Calculated properties

With GGA-PBEsol, we obtain for AgCuCdSiSe4 (I-4) a unit cell volume of 374.9 Å³ and a number of formula units Z of 2. With HSE, we obtain for Au2Ag2Al (I4/mmm) a volume of the unit cell (10 atoms) of 170.2 Å³. With GGA-PBEsol, we obtain for V2H (I41/amd) a volume of the unit cell (24 atoms) of 223.6 Å³. With GFN1-xTB (tight binding), we obtain for Sn8PbSi (I-4) a conventional cell volume of 667.5 Å³ and a number of atoms in the cell of 20. With GGA-PBEsol, we obtain for TaNi (Pm-3m) a unit cell volume of 28.09 Å³ and a number of formula units Z of 1. With PBE+D3(BJ), we obtain for Sn4S2Se3Te3 (P3m1) a cell volume V of 314.9 Å³ and a number of atoms in the cell of 12. With PET-OMAD-S (machine-learned potential), we obtain for Na4Mg3ZnAs4 (I-42m) a volume of the unit cell of 529.3 Å³ and a number of atoms in the cell of 24. Calculations on Fe4Al3Ge (P4/mmm) with GGA-PBEsol yield a cell volume V of 91.75 Å³ and a number of formula units Z of 1. With SevenNet-0 (machine-learned potential), we obtain for InGa3As4 (Amm2) a volume of the unit cell of 403.6 Å³ and a number of formula units Z of 2. With r²SCAN, we obtain for Ge4Si4B9As8N9 (P3m1) a unit cell volume (Z = 1) of 587.2 Å³ and a volume per atom of 17.27 Å³. Calculations on CaMg40Zn7N32 (Imm2) with r2SCANh yield a cell volume V of 1957 Å³ and a number of atoms in the cell of 160. With r²SCAN, we obtain for Li2YScSe3S (Pm) a cell volume (Z = 1) of 170.0 Å³ and a volume per atom of 21.25 Å³.